{"formula": "orthorhombic PtNa₂O₂", "sg": "Immm, orthorhombic", "xc": "r²SCAN+rVV10", "mean refractive index change per unit pressure [10⁻³ per GPa]": 3.35, "maximum stress-optic constant C [per TPa]": 11.38, "highest AO figure of merit for longitudinal acoustic waves [10⁻¹⁵ s³/kg]": 8.73, "max. Brillouin FOM (n⁷p²/ρv) [10⁻⁹ m² s/kg]": 147}